{"compound": "Al1 B3 P4", "space_group": "P-6m2", "method": "DFT (LDA)", "cell volume [Å³]": 140.0, "number of formula units Z": 1, "volume per atom [Å³]": 17.50}
{"compound": "Al2 C1 Nb4", "space_group": "Fd-3m", "method": "DFT (r2SCAN)", "cell volume (112 atoms) [Å³]": 1719, "volume per atom [Å³]": 15.35}
{"compound": "Ni3 Sb2 Sn2", "space_group": "C2/m", "method": "PET-OMat-S (machine-learned potential)", "unit cell volume [Å³]": 258.6, "number of formula units Z": 2, "volume per atom [Å³]": 18.47}
{"compound": "SnSi7C8", "space_group": "P3m1", "method": "DFT (PBE)", "volume of the conventional unit cell [Å³]": 178.9, "number of formula units Z": 1, "volume per atom [Å³]": 11.18}
{"compound": "Al1 In1 Sn1", "space_group": "Imm2", "method": "DFT (r2SCAN)", "cell volume [Å³]": 142.9, "number of formula units Z": 2}
{"compound": "Si4 V1 W3", "space_group": "Pmmm", "method": "DFT (LDA)", "volume of the conventional unit cell (Z = 1) [Å³]": 109.3, "volume per atom [Å³]": 13.66}
{"compound": "Hf3 O8 Si1", "space_group": "Immm", "method": "DFT (r2SCAN)", "unit cell volume [Å³]": 271.2, "number of atoms in the cell": 24}
{"compound": "Hf1 Se2 Te2 Ti1", "space_group": "P3m1", "method": "rVV10", "conventional cell volume [Å³]": 162.5, "number of formula units Z": 1}